Computed values

Pd₃Pt₄Ti [I4/mmm] was studied in r²SCAN, where its formation energy equals -0.49 eV/atom.